We ran r²SCAN on N$_5$Nb$_4$Ta (space group Amm2, no. 38) (biaxial ε$_∥$ = -0.8%, (001) plane) and found that its d$_{max}$ from N to its first coordination shell is 2.247 Å and its (001) out-of-plane strain is 0.487 %.
When B$_2$NP (space group Cm, no. 8) (uniaxial strain ∥ [010]: -0.75%) is calculated with r2SCAN+D3(BJ), the d$_{max}$ from N to its first coordination shell is 1.543 Å and the ⟨ε$_⊥$⟩ is 0.120 %.